DFT results

LaBi$_{3}$ (No. 221) by r2SCAN meta-GGA => unit-cell volume 125.8 Å³, number of formula units Z 1, volume per atom 31.46 Å³
Sc$_{2}$Pt$_{3}$Si$_{2}$ (No. 55) by r2SCAN meta-GGA => cell volume 224.4 Å³, number of formula units Z 2
Pb$_{2}$SeCTe$_{5}$ (No. 156) by rVV10 => unit cell volume (Z = 1) 272.1 Å³, volume per atom 30.24 Å³
MoPt$_{6}$Zn (No. 123) by HSE06 hybrid DFT => volume of the conventional unit cell 119.2 Å³, number of formula units Z 1
Ba3Zn2Sb4 (C2/m) by r2SCAN+D4+SOC => conventional cell volume 598.9 Å³, number of formula units Z 2
Be12Co (I4/mmm) by DFT (PBE) => conventional cell volume (Z = 2) 209.2 Å³
Co$_{4}$Pt$_{3}$ (No. 139) by DFT (PBEsol) => cell volume V (Z = 2) 176.0 Å³
Na$_{2}$O$_{2}$ (No. 189) by HSE06 hybrid DFT => unit-cell volume (Z = 3) 147.5 Å³, volume per atom 12.29 Å³
NiSnSi2O7 (C2) by r2SCAN+U => unit cell volume 246.0 Å³, number of formula units Z 2
Zr$_{4}$GaCdC$_{2}$ (No. 187) by DFT (PBEsol) => unit-cell volume 137.8 Å³, number of atoms in the cell 8
ordered Ga$_{4.5}$In$_{1.5}$N (No. 164) by HISS => volume of the unit cell 256.1 Å³, number of atoms in the cell 14
CdZn$_{5}$STe$_{3}$Se$_{2}$ (No. 8) by PET-OMAD-S (machine-learned potential) => volume of the unit cell (24 atoms) 609.5 Å³, volume per atom 25.39 Å³
ordered Si$_{0.625}$Ge$_{0.375}$ (No. 215) by DFT (PBE) => cell volume V 173.0 Å³, number of atoms in the cell 8, volume per atom 21.62 Å³
Au2InBi2 (P21/m) by DFT (PBEsol) => unit cell volume (10 atoms) 256.9 Å³
FeRu3O6 (Cmmm) by r2SCAN+U => cell volume V 221.2 Å³, number of formula units Z 2, volume per atom 11.06 Å³
AgMgPO$_{4}$ (No. 63) by r2SCAN meta-GGA => cell volume 314.2 Å³, number of atoms in the cell 28
VSn$_{2}$PtS$_{8}$ (No. 3) by PBE+D3(BJ) => conventional cell volume (12 atoms) 240.6 Å³
ZrHSeI (No. 160) by r2SCAN+rVV10 => unit-cell volume (hexagonal axes, 12 atoms) 250.1 Å³
Sn$_{5}$PoTe$_{4}$ (No. 87) by r2SCAN+rVV10 => unit cell volume (20 atoms) 642.8 Å³
AgCu$_{3}$ (No. 123) by r2SCAN meta-GGA => cell volume (4 atoms) 51.81 Å³
TaPd (P4/mmm) by HSE06 hybrid DFT => cell volume V (2 atoms) 32.01 Å³
NbAu2Ag (P4/mmm) by r2SCAN meta-GGA => conventional cell volume (4 atoms) 69.46 Å³
HfCr$_{2}$In (No. 123) by DFT (PBEsol) (remark: not the ground state) => unit cell volume (4 atoms) 65.35 Å³, volume per atom 16.34 Å³
Ta$_{2}$W$_{2}$As (No. 139) by r2SCAN meta-GGA => cell volume (10 atoms) 164.9 Å³